Pb2TlCsBr6 [R3, rhombohedral] by r2SCAN+rVV10 → field gradient Vzz (Cs) 4.25 ×10²¹ V/m², field gradient's asymmetry (Cs) 0.00, quadrupole coupling size (Cs) 0.352 MHz, highest NQR line (Cs) 0.076 MHz, field gradient Vzz (Tl) 2.56 ×10²¹ V/m², field gradient's asymmetry (Tl) 0.00